Ca2As2O7 (C2/m) (on the lattice of Ca2Ta2O7) was studied in r2SCAN meta-GGA (remark: without LO-TO splitting), where its highest zone-center phonon frequency equals 928 cm⁻¹.